At the HSE06+D3(BJ) level, O2 Ta1 in P-3m1 (remark: without LO-TO splitting) shows a top optical phonon of 636 cm⁻¹.
According to r2SCAN+D3(BJ)-ATM, Ba1 F1 Na1 Se1 in P4/nmm (in the NaBaTeF lattice) has a lowest optical phonon at the zone centre (negative if imaginary) of 30.92 cm⁻¹, a mean electronic relative permittivity of 3.666, a long-wavelength refractive index (mean over directions) of 1.915 and a birefringence (extraordinary less ordinary index) of -0.082.
At the r2SCAN level, Pt1 Si2 in Pnnm shows a nearest neighbours (Si–Si) of 2.36 Å and a nearest neighbours (Pt–Si) of 2.46 Å.
At the r2SCAN level, Hf2Pd2GaBi in I-42d shows a quadrupole coupling size (Ga) of 5.98 MHz, a highest NQR line (Ga) of 2.99 MHz, a field gradient Vzz (Bi) of 4.68 ×10²¹ V/m², a field gradient's asymmetry (Bi) of 0.00, a quadrupole coupling size (Bi) of 47.7 MHz and a highest NQR line (Bi) of 7.95 MHz.
According to r2SCAN+rVV10, Ca1 Na8 O12 Pd1 Sc4 in P-1 has a volume of 12 Å³ per atom.
At the r2SCAN level, NiIr4In5 in P4/mmm shows a field gradient Vzz (Ni) of -1.52 ×10²¹ V/m², a field gradient's asymmetry (Ni) of 0.00, a quadrupole coupling size (Ni) of 5.97 MHz and a highest NQR line (Ni) of 2.98 MHz.
According to PBEsol, the neutral point defect V_Si (8-fold site) in Si4 Zr5 in P63/mcm (cell size N_atoms = 36) has a density of states within about 0.4 eV of the Fermi level of 0.552 states/eV per atom.
At the HSE06 level, Na4Ba2SrAs4 in Immm shows a calculated least direct gap of 0.88 eV and a calculated band gap with spin-orbit coupling of 0.71 eV.
At the r2SCAN level, Al2 Ge2 Y1 in P-3m1 shows a resistivity at 300 K of 18 μΩ cm.
According to r2SCAN, Al3 S5 Tl1 in C2/m has an energy above hull of 42 meV/atom, a cohesive energy of 4.21 eV/atom, a density of 4.19 g/cm³ and a formation energy with spin-orbit coupling of -1.119 eV/atom.
According to r2SCAN, Ge1 Mg1 P2 in P-4m2 (remark: without LO-TO splitting) has a top optical phonon of 391 cm⁻¹.
At the r2SCAN level, AuCuZn2 in Pmmn (-2.4% biaxial strain in the (001) plane) shows a lowest optical phonon at the zone centre (negative if imaginary) of 60.58 cm⁻¹.
At the r2SCAN level, Ca2 Fe1 Ge3 Ir4 in P-4m2 shows a volume of 18 Å³ per atom.
At the r2SCAN level, Co3 Ni4 V1 in I4/mmm shows a density of 8.85 g/cm³, an energy above competing phases of 90 meV/atom, a cohesive energy of 4.72 eV/atom and a states at Fermi level of 0.67 per eV per atom.
At the HSE06 level, the point defect N_i in amorphous La–O (40 at.% La and 60 at.% O) (avg. over sites) (remark: this method failed its lab check; a learned potential made the glass) shows an effective correlation energy U (charge 0) of 0.25 eV, an effective correlation energy U (charge -1) of 0.79 eV and an effective correlation energy U (charge -2) of -0.73 eV.
According to HSEsol, As26 Cu1 I1 In26 in R3m has a net moment of 0.0 μB per atom.
At the r2SCAN level, Cl2 Eu7 F12 in P-6 shows a net moment of 2.3 μB per atom.
According to r2SCAN, a (0001)-oriented Ni1 P1 Pd1 surface in P-62m (top layer Ni3P2, then Pd3P) has a work function of 5.3 eV.
According to HSE06, ZrSi3CGe3 in Pmm2 has a lowest optical phonon at the zone centre (negative if imaginary) of -56.41 cm⁻¹.
At the r2SCAN+rVV10 level, hexagonal Ti (10-10) on a rhombohedral Al2O3 (01-12) substrate, coincidence cell 2 shows a shortest distance across of 1.94 Å and an interface dipole of 0.626 eV.
At the TM level, ordered SrAs0.25P2.75 in P1 shows an energy of formation of -0.7 eV per atom.
At the HSE06 level, the point defect Cu_Cd in Cd1 Mg2 O4 Zn1 in I-42m (1 of 8 replaced) (remark: doubtful) shows a calculated widest gap near the Fermi level of 2.875 eV.
According to r2SCAN, Cs2 O6 Pu1 Sr1 in Fm-3m has a highest phonon frequency of 715 cm-1, a mean phonon frequency of 243 cm-1, a Debye temperature of the mean phonon frequency of 467 K, a widest phonon gap of 66 cm-1, a zero point energy of 45.3 meV/atom and an isochoric specific heat at 298 K of 0.310 J/(g K).
According to r2SCAN, O10 Sc2 Si3 Sr1 in P21/m has a vibrational free energy (50 K) of 87 meV/atom, a vibrational free energy (100 K) of 86 meV/atom, a vibrational free energy (200 K) of 79 meV/atom, a vibrational free energy (298 K) of 66 meV/atom, a vibrational free energy (600 K) of -6 meV/atom and a vibrational free energy (1000 K) of -154 meV/atom.
According to r2SCAN+U, Ca1 F9 Mn2 Rb3 in P-3m1 has an electron mass (in the ab plane) of 0.50 m_e and an electron mass (along c) of 0.51 m_e.
At the r2SCAN+rVV10 level, K3 Sb2 Te6 Y1 in C2/m shows an electron mass (along b) of 0.30 m_e, an electron mass (along a) of 0.32 m_e and an electron mass (normal to the ab plane) of 5.4 m_e.
At the r2SCAN shifted to the HSE06 gap level, La4 O12 Zr3 in P-1 shows a refractive index at 589 nm (at 37° from c) of 2.03, a refractive index at 589 nm (at 29° from a) of 2.05 and a refractive index at 589 nm (nearly perpendicular to the ac plane) of 2.07.
According to r2SCAN+U, Mn1 O3 S1 in R-3 (300 K) has a lattice thermal conductivity within one 100 nm grain (a) of 1.9 W/(m K), a lattice thermal conductivity within one 100 nm grain (b) of 1.9 W/(m K) and a lattice thermal conductivity within one 100 nm grain (c) of 2.2 W/(m K).
According to r2SCAN, C14 MoBe2 in P63/mmc has a bulk modulus of 206 GPa.
At the r2SCAN level, a (001)-oriented tetragonal YOF surface in P4/nmm (top layer F, then Y) shows a calculated gap at face of 5.26 eV.
At the r2SCAN level, Hf6MoIn5 in Cmmm shows a plasma frequency of 2.71 eV, a rms Fermi velocity of 3.13 ×10⁵ m/s, a resistivity times mean free path of 22.5 ×10⁻¹⁶ Ω m², a lowest plasma frequency of 2.64 eV, a highest plasma frequency of 2.74 eV and a resistivity times mean free path along best axis of 21.4 ×10⁻¹⁶ Ω m².
At the r2SCAN+U level, Cu3 Mn1 O12 Se4 in P-1 shows an effective density of valence states at 300 K of 2.8e+20 per cm³, a distance to the next valence band of its spin of 0.76 eV and a distance to the valence top of the other spin of 0.81 eV.